orthorhombic CrPtRbF₇ (Cmcm) | PBE+U | unit cell volume 626.8 Å³ | number of formula units Z 4 | volume per atom 15.67 Å³
ScNi2 (Fd-3m) | DFT-PBEsol | unit cell volume 316.0 Å³ | number of atoms in the cell 24 | volume per atom 13.17 Å³
rhombohedral ScMg₂N (R3̄m) | hybrid DFT (HSE06) | unit cell volume (hexagonal axes) 211.9 Å³ | number of atoms in the cell 12
NaV2WO8 (P2) | r2SCAN+U | cell volume V (12 atoms) 138.5 Å³
cubic CoVGe (F4̄3m) | DFT (r2SCAN) | unit cell volume 163.6 Å³ | number of formula units Z 4
rhombohedral Er₂TeS (R3̄m) | PET-OMat-S (machine-learned potential) | unit cell volume (hexagonal axes) 291.2 Å³ | number of formula units Z 3
orthorhombic AlZnLa (Pnma) | SevenNet-l3i5 (machine-learned potential) | cell volume V (Z = 4) 281.0 Å³
cubic ordered Na₀.₂₅Li₀.₇₅H (Pm3̄m) | PET-OMAD-S (machine-learned potential) | unit-cell volume 77.26 Å³ | number of atoms in the cell 8
tetragonal HfLaGe (P4/nmm) | DFT (r2SCAN) | cell volume (6 atoms) 151.5 Å³
Ca4GeAs (P4/mmm) | DFT-PBEsol | conventional cell volume 172.2 Å³ | number of atoms in the cell 6
monoclinic Si₂GeO₆ (C2) | DFT-PBEsol | conventional cell volume 235.2 Å³ | number of formula units Z 2
Ba2BiSbO6 (R-3) | SevenNet-0 (machine-learned potential) | cell volume V (hexagonal axes) 487.6 Å³ | number of formula units Z 3
orthorhombic MgLa (Cmcm) | MACE-MPA-0 (machine-learned potential) (remark: doubtful: it relaxed to a cell whose proportions differ from the given one's by over 8%) | unit cell volume 257.5 Å³ | number of atoms in the cell 8
defect chalcopyrite Ga₂HgSe₄ | DFT (r2SCAN) | volume of the conventional unit cell 366.1 Å³ | number of atoms in the cell 14
trigonal Mg₂LaSi₂ (P3̄m1) | optB88-vdW | cell volume V (5 atoms) 123.2 Å³ | volume per atom 24.63 Å³
trigonal ZrCs₂F₆ (P3̄m1) | DFT-PBE | cell volume V 188.5 Å³ | number of formula units Z 1
Rb2K3AuAs2 (P63/mmc) | DFT (r2SCAN) | unit cell volume (Z = 2) 576.2 Å³ | volume per atom 36.01 Å³
monoclinic Bi₄CsTe₆ (C2/m) | SCAN | unit cell volume 3276 Å³ | number of formula units Z 8 | volume per atom 37.23 Å³
Ge3SeS2 (P3m1) | DFT (r2SCAN) | volume of the unit cell 133.9 Å³ | number of atoms in the cell 6
trigonal Ni₃Y₂LuSb₃ (P3m1) | DFT-PBE | unit-cell volume 190.3 Å³ | number of formula units Z 1 | volume per atom 21.14 Å³
Zr2GeN4 (Cmmm) | DFT (r2SCAN) | unit cell volume (Z = 4) 348.6 Å³
trigonal Al₂Ni₄Mg₃ (P3̄m1) | DFT (r2SCAN) | conventional cell volume 120.0 Å³ | number of atoms in the cell 9
monoclinic Ba₁₁Fe₆O₄₀As₈ (C2/m) | r2SCAN+U | unit cell volume 2110 Å³ | number of formula units Z 2
GeV2O7 (Pnma) | r2SCAN+rVV10 | volume of the conventional unit cell 392.4 Å³ | number of atoms in the cell 40
2H-GaAs | MACE-MPA-0 (machine-learned potential) | cell volume (Z = 2) 94.81 Å³
TiCuAl2 (R3m) | DFT-PBE | unit cell volume (hexagonal axes, 12 atoms) 184.3 Å³ | volume per atom 15.36 Å³
monoclinic FeBSi (C2/m) | MACE-MPA-0 (machine-learned potential) | cell volume 117.9 Å³ | number of atoms in the cell 12 | volume per atom 9.827 Å³
rhombohedral ZrLu₂N₂ (R3̄m) | optB88-vdW | unit cell volume (hexagonal axes, Z = 3) 236.4 Å³
LiCa2SbO (P4/mmm) | DFT (LDA) | volume of the unit cell (Z = 1) 93.30 Å³
monoclinic RuP₄ (C2/c) | DFT (r2SCAN) | volume of the unit cell (40 atoms) 622.4 Å³ | volume per atom 15.56 Å³
orthorhombic MoCrMgO₄ (Imm2) | hybrid DFT (HSE06) | conventional cell volume 304.4 Å³ | number of formula units Z 4 | volume per atom 10.87 Å³
orthorhombic Ti₂HfN (Cmmm) | r2SCAN-L | cell volume (8 atoms) 118.5 Å³